DFT results

Calculations on monoclinic InSe (C2/m) with PBE+D3(BJ) yield a volume of the unit cell (Z = 4) of 207.1 Å³ and a volume per atom of 25.89 Å³.
Calculations on monoclinic intermetallic ZrAg$_2$In (P2/m, No. 10) with vdW-DF yield a volume of the unit cell of 87.11 Å³, a number of formula units Z of 1 and a volume per atom of 21.78 Å³.